Computed values

According to DFT-r2SCAN, Li2SeO4 (Cmcm) has a unit cell volume of 302.7 Å³ and a number of formula units Z of 4.